First-principles data

P63mc GaN(11-20) on Pnma CaMnO3(010) was studied in r2SCAN+rVV10 with HSE06 band edges, where its valence band offset of GaN with respect to CaMnO3 equals 0.59 eV and its conduction band offset of GaN with respect to CaMnO3 equals 1.87 eV. V4Os (R-3m) was studied in r2SCAN, where its mass density equals 9.88 g/cm³, its ΔE vs. competing phases equals -15 meV per atom, its atomisation energy per atom equals 5.72 eV per atom and its electronic density of states at the Fermi level N(EF) equals 0.61 per eV per atom. TiCl2 (Fmm2) (+0.5% biaxial strain in the (010) plane) was studied in LDA, where its volume equals 18.2 Å3/atom. amorphous Zn61Ga23Ge8Si8 oxide was studied in r2SCAN (remark: a learned potential made the glass), where its static relative permittivity εr equals 11.437. ULi2Se3 (Cmmm) was studied in r2SCAN, where its nearest-neighbour Li–Se distance equals 2.64 angstrom and its nearest-neighbour U–Se distance equals 2.82 angstrom. TaSn7Zn8Cu16PTe7Se24 (Cm) was studied in HSEsol, where its magnetic moment per atom equals 0.00 μ_B/atom. Sn2Ca (Cmmm) was studied in r2SCAN, where its Vzz at the Ca nucleus equals -0.41 ×10²¹ V/m², its quadrupole asymmetry parameter for calcium equals 0.48, its magnitude of the Ca quadrupole coupling constant equals 0.401 MHz and its highest ν_NQR(Ca) equals 0.084 MHz. Within HSE06, BiAgLi2Br6 (R3) (using the Li2AgBiCl6 cell parameters) is found to have a calculated band gap Eg of 3.56 eV.